Calculated properties

Crystal	Space group	System	Theory	Static dielectric constant	lab value
LiCu₂O₂	Pnma	-	r2SCAN and HSE06	10	-
ZrWO5	P4/n	-	r2SCAN+U	18	-
TlTbP₂Se₆	P2₁	-	r2SCAN and r2SCAN+rVV10	12	-
Be₂CdZn₂S₅	R3m	-	DFT-PBEsol	9	-
InAlTe₃	Cc	-	r2SCAN and r2SCAN+rVV10	12	-
K₃Ge(OH)S₃·H₂O	P1̄	-	DFT (r2SCAN)	8	-
BaSr3O4	Pm-3m	-	DFT (r2SCAN)	31	-
ordered ZnS₀.₂₅Se₀.₇₅	I4̄2m	uniaxial strain ε = +2% along [001]	DFT-PBEsol	10	-
Ba2LaGaSe5	P-1	-	r2SCAN and r2SCAN+rVV10	12	-
silver phosphate (Ag₃PO₄)	Pmn2₁	-	DFT (r2SCAN)	10	-
Li₉NS₃	Pm3̄m	-	DFT (r2SCAN)	11	-
dolomite-type BaTi(BO3)2	R-3	-	DFT (r2SCAN)	17	static permittivity 11.5 (ceramic, at microwave frequency)
C₄H₇N₈NaO₃	P1̄	-	r2SCAN and r2SCAN+rVV10	4	-
Sr₁₇LaCoTi₆Ge₂O₃₆	I4mm	-	DFT (r2SCAN)	38	-
AgCu₂PS₄	Pmn2₁	biaxially strained by -1.6% in the (001) plane	DFT (r2SCAN)	9	-
Mg2ZnS3	Cc	-	r2SCAN+rVV10	7	-
hübnerite (manganese tungstate)	-	-	r2SCAN+U, with HSE06's ε∞	15	static permittivity 16.5 (298 K, component 33, at 5 to 500 kHz)
BaSrMgTeO6	F-43m	-	DFT (r2SCAN)	17	-
Ba₂MgZrS₅	Cmc2₁	-	r2SCAN and r2SCAN+rVV10	30	-
ordered Ba₀.₅Sr₀.₅As	P6̄2m	-	r2SCAN and r2SCAN+rVV10	12	-
SrFe(SeO₄)₂	P1̄	-	r2SCAN+U and HSE06	11	-
Ag2CuO4	P21/c	-	r2SCAN+U, with HSE06's ε∞	11	-
RbSc2F7	Cmmm	-	DFT-PBEsol	9	-
MgCd₂Be₂Te₅	I4̄m2	strained +3.38% in shear between [001] and [110]	DFT (r2SCAN)	9	-